Within DFT (PBEsol), calcium tin platinum oxide (Ca2SnPtO6) (C2/m) is found to have a cell volume of 235.4 Å³ and a number of atoms in the cell of 20.
Within WC, SrMg2SbBi (P3m1) is found to have a unit cell volume (5 atoms) of 153.2 Å³.
Mg3Y2CuAu intermetallic (Amm2) was studied in rMS-RPBEl, where its unit cell volume equals 333.3 Å³ and its number of atoms in the cell equals 14.
magnesium mercury zinc selenide (MgHgZn3Se5) (Imm2) was studied in HSE06 hybrid DFT, where its cell volume equals 498.4 Å³, its number of formula units Z equals 2 and its volume per atom equals 24.92 Å³.
Within DFT (PBE), ZnGa2 (P4/mmm) is found to have a volume of the conventional unit cell of 54.88 Å³ and a number of formula units Z of 1.
Within r2SCAN meta-GGA, AgFe8La12Ca8C12Sb7 (Fm-3m) is found to have a volume of the conventional unit cell (Z = 4) of 4174 Å³.
AlIn4P4Sb (R3m) was studied in MACE-MPA-0 (machine-learned potential), where its cell volume (hexagonal axes) equals 807.7 Å³ and its number of formula units Z equals 3.
Cs2AgAuCl6 (I4/mmm) was studied in HSEsol, where its unit cell volume equals 583.2 Å³, its number of formula units Z equals 2 and its volume per atom equals 29.16 Å³.
Within PET-OMat-S (machine-learned potential), cobalt platinum nickel silicide (CoPtNi2Si4) (I4mm) is found to have a volume of the conventional unit cell of 197.7 Å³ and a number of formula units Z of 2.
Within PET-MAD-S 1.6+D3(BJ) (machine-learned potential), cesium gold sulfide (Cs4Au6S5) (P31m) is found to have a volume of the unit cell of 474.7 Å³ and a number of formula units Z of 1.
Within r2SCAN+rVV10, SnBa2Se3F2 (Pnma) is found to have a unit cell volume (32 atoms) of 809.9 Å³.
Mn2As2Se5S3 (P1) was studied in r2SCAN+rVV10, where its cell volume equals 254.0 Å³, its number of atoms in the cell equals 12 and its volume per atom equals 21.17 Å³.
silver copper zinc bromide (AgCuZnBr4) (I-4) was studied in r2SCAN meta-GGA, where its volume of the conventional unit cell (14 atoms) equals 387.0 Å³.
HfZr2Rh3 intermetallic (Immm) was studied in r2SCAN meta-GGA, where its unit cell volume equals 214.5 Å³ and its number of formula units Z equals 2.
Ga3InSb2As2 (P3m1) was studied in r2SCAN meta-GGA, where its cell volume V (8 atoms) equals 218.4 Å³.
Ru7Cu intermetallic (Fm-3m) was studied in LAK, where its cell volume equals 447.3 Å³ and its number of atoms in the cell equals 32.
Within DFT (PBEsol), sodium lanthanum technetium nitride (Na2LaTcN4) (C2) is found to have a cell volume V of 274.6 Å³ and a number of atoms in the cell of 16.
Within r2SCAN meta-GGA, Zr3RhCu2Al3 intermetallic (P-62m) is found to have a cell volume V of 151.1 Å³, a number of formula units Z of 1 and a volume per atom of 16.79 Å³.
BaAgAs (P63/mmc) was studied in MACE-MPA-0 (machine-learned potential), where its cell volume equals 169.7 Å³ and its number of formula units Z equals 2.
Within r2SCAN+rVV10, Sr2Pt2Bi intermetallic (C2/c) is found to have a unit cell volume (Z = 4) of 507.0 Å³.
Within PBE+rVV10L, B2 AlNi is found to have a unit cell volume (2 atoms) of 24.02 Å³.
Within DFT (PBEsol), δ-SnAu is found to have a unit cell volume of 89.80 Å³, a number of atoms in the cell of 4 and a volume per atom of 22.45 Å³.
beta-Cu3Ti was studied in BEEF-vdW, where its unit cell volume equals 106.2 Å³, its number of formula units Z equals 2 and its volume per atom equals 13.28 Å³.
Within WC, CsCl-type FeSi is found to have a unit cell volume (2 atoms) of 20.63 Å³.
InSc4B2N7 (Cm) was studied in PET-OMat-S (machine-learned potential), where its conventional cell volume (28 atoms) equals 330.1 Å³ and its volume per atom equals 11.79 Å³.
Within DFT (PBE), AlKSiS4 (I-4) is found to have a unit cell volume of 360.5 Å³ and a number of atoms in the cell of 14.
Within r2SCAN meta-GGA, BaOHBr (Pnma) is found to have a unit cell volume of 351.4 Å³, a number of formula units Z of 4 and a volume per atom of 21.96 Å³.
Within r2SCAN meta-GGA, tantalum lead selenide (TaPbSe2) (Cmcm) is found to have a cell volume (16 atoms) of 391.9 Å³ and a volume per atom of 24.49 Å³.
Within DFT (PBE), double perovskite InKCs2F6 is found to have a unit-cell volume of 842.8 Å³ and a number of atoms in the cell of 40.
MnNi5 (P-62m) was studied in PET-OMat-S (machine-learned potential), where its volume of the unit cell equals 66.67 Å³ and its number of formula units Z equals 1.
Within r2SCAN meta-GGA, lithium niobium oxide (LiNb8O10) (I41/amd) is found to have a volume of the conventional unit cell of 940.9 Å³ and a number of atoms in the cell of 76.
Within r2SCAN+rVV10, silver cadmium antimonide (AgCdSb) (F-43m) is found to have a unit-cell volume of 284.6 Å³, a number of atoms in the cell of 12 and a volume per atom of 23.72 Å³.